DFT results

Calculations on LaNbSn2 (Cmcm) with r2SCAN meta-GGA yield a cell volume V of 415.8 Å³ and a number of atoms in the cell of 16.

Calculations on LaNiSbO (P4/nmm) with r2SCAN meta-GGA yield a volume of the conventional unit cell of 155.4 Å³ and a number of atoms in the cell of 8.

Calculations on LiLu4GaS8 (F-43m) with DFT (PBEsol) yield a conventional cell volume (Z = 4) of 1244 Å³.

With MEAM (force field), we obtain for NiAl2 (Immm) a unit cell volume (Z = 2) of 79.92 Å³.

Calculations on WSnSSe3 (Cm) with r²SCAN+rVV10 yield a volume of the unit cell (12 atoms) of 289.8 Å³ and a volume per atom of 24.15 Å³.

With r2SCAN meta-GGA, we obtain for CaIrSn3 (I4mm) a cell volume V (10 atoms) of 251.4 Å³ and a volume per atom of 25.14 Å³.

With r²SCAN+rVV10, we obtain for epsilon-Ag2V4O11 (C2/m) a unit cell volume of 397.5 Å³ and a number of formula units Z of 2.

With r2SCAN meta-GGA, we obtain for PaSiN3 (R-3c) a unit cell volume (hexagonal axes, Z = 6) of 303.0 Å³ and a volume per atom of 10.10 Å³.

With r²SCAN+U+rVV10, we obtain for Li4Mo3O8 (C2) a volume of the conventional unit cell of 318.9 Å³, a number of formula units Z of 2 and a volume per atom of 10.63 Å³.

Calculations on CsCo2Te2 (Cmmm) with r2SCAN meta-GGA yield a volume of the conventional unit cell of 558.6 Å³ and a number of atoms in the cell of 20.

With HSE06 hybrid DFT, we obtain for PdPtF6 (R-3) (remark: doubtful: it relaxed to a cell whose proportions differ from the given one's by over 8%) a unit-cell volume (hexagonal axes, 24 atoms) of 351.1 Å³ and a volume per atom of 14.63 Å³.

Calculations on NiCr2S4 (C2/m) with r2SCAN meta-GGA yield a volume of the conventional unit cell of 225.7 Å³ and a number of atoms in the cell of 14.

With rev-vdW-DF2, we obtain for WTaSe4 (Cmm2) a cell volume (12 atoms) of 257.5 Å³.

Calculations on ScTlSe2 (R-3m) with PET-OMat-S (machine-learned potential) yield a unit cell volume (hexagonal axes) of 319.1 Å³ and a number of formula units Z of 3.

Calculations on In3Ga2P4As (R3m) with PET-OMAD-S (machine-learned potential) yield a volume of the conventional unit cell (hexagonal axes) of 714.4 Å³, a number of formula units Z of 3 and a volume per atom of 23.81 Å³.

Calculations on Pb4V2O4(Se2O5)(SeO3)4 (Fdd2) with revTPSS yield a volume of the conventional unit cell of 4103 Å³ and a number of atoms in the cell of 264.

Calculations on FePTe (P21/c) with HSE06 hybrid DFT yield a unit-cell volume of 194.7 Å³, a number of atoms in the cell of 12 and a volume per atom of 16.22 Å³.

Calculations on Cd3P2O8 (P-1) with DFT (PBEsol) yield a unit-cell volume of 171.8 Å³ and a number of formula units Z of 1.

Calculations on Zr5CuIn4 (P4/mmm) with r2SCAN meta-GGA yield a unit-cell volume of 209.5 Å³ and a number of formula units Z of 1.

Calculations on Sc8CoNi2 (C2/m) with r2SCAN meta-GGA yield a conventional cell volume (Z = 2) of 427.5 Å³.

Calculations on Mg2BN2I (C2/c) with HSE06 hybrid DFT yield a unit cell volume of 394.0 Å³ and a number of formula units Z of 4.

With r²SCAN+rVV10, we obtain for Ni3Cu7 (C2/m) a unit-cell volume (20 atoms) of 218.8 Å³.

Calculations on Sc2FeAl4Sn2 (I4/mmm) with MACE-MPA-0 (machine-learned potential) yield a volume of the unit cell of 338.8 Å³ and a number of atoms in the cell of 18.

Calculations on PdGe11O24 (P1) with r²SCANh yield a unit cell volume of 657.4 Å³ and a number of formula units Z of 2.